1. Y3Rh2AuIn3 (P-62m): PET-OMAD-S (machine-learned potential) volume of the unit cell 190.0 Å³, number of atoms in the cell 9
2. RuB3 (P-6m2): r2SCAN unit cell volume 32.88 Å³, number of formula units Z 1, volume per atom 8.220 Å³
3. sodium cobalt oxide (NaCoO2) (Pmmn): MACE-MPA-0+D3(BJ) (machine-learned potential) volume of the conventional unit cell 82.64 Å³, number of atoms in the cell 8, volume per atom 10.33 Å³
4. Ta3Nb5 (Pmmm): r2SCAN unit cell volume (8 atoms) 144.2 Å³
5. Ti2Ir2RhPt3 (Fmmm): PET-MAD-S 1.6 (machine-learned potential) conventional cell volume 465.2 Å³, number of formula units Z 4
6. MgPd5P4 (P2/m): r2SCAN+rVV10 unit-cell volume (10 atoms) 156.7 Å³
7. CaBi2O4 (C2/c): r2SCAN conventional cell volume 1978 Å³, number of atoms in the cell 112
8. ScZr2ZnN (P4/mmm): PET-OMat-S (machine-learned potential) cell volume 86.90 Å³, number of formula units Z 1
9. Li2CoO2(O2) (P-3m1): r2SCAN+U cell volume (Z = 1) 57.61 Å³
10. Sc2Hf5TiN8 (P4/mmm): LDA conventional cell volume (16 atoms) 173.1 Å³, volume per atom 10.82 Å³
11. Bi2O2BrI (P4mm): PBE+D3 unit cell volume 140.1 Å³, number of atoms in the cell 6
12. Y3UN4 (I4/mmm): r2SCAN cell volume V (16 atoms) 234.7 Å³
13. Al2S2ClBr (Cm): rVV10 unit cell volume 299.9 Å³, number of formula units Z 2
14. Ta2WMo (P4mm): PET-OMAD-S (machine-learned potential) cell volume V 66.01 Å³, number of atoms in the cell 4
15. LaRu2GaC (Cmcm): r2SCAN conventional cell volume (Z = 4) 334.8 Å³
16. Ti3O4 (P2_1/c): r2SCAN+U volume of the unit cell (28 atoms) 291.8 Å³
17. Co2Ni (P-3m1): r2SCAN volume of the conventional unit cell (Z = 1) 31.86 Å³
18. CsCl-type TiRu: LDA unit cell volume (Z = 1) 27.56 Å³
19. CoPd5Pb2Bi2Se4 (C2): r2SCAN unit cell volume 616.8 Å³, number of atoms in the cell 28
20. NiSi (Fm-3m): MACE-MPA-0 (machine-learned potential) conventional cell volume 105.4 Å³, number of atoms in the cell 8, volume per atom 13.17 Å³
21. Sr2Au4ZnAgAl4 (C2/m): BEEF-vdW volume of the conventional unit cell (24 atoms) 523.8 Å³
22. mercuric fluorosilicate (HgSiF6) (R-3): r2SCAN+rVV10 cell volume V (hexagonal axes, Z = 3) 287.4 Å³
23. LaPdGaN (P4/nmm): r2SCAN cell volume V 140.6 Å³, number of atoms in the cell 8
24. Ca3Hg2 (P4/mbm): PET-OMAD-S (machine-learned potential) cell volume V 290.8 Å³, number of atoms in the cell 10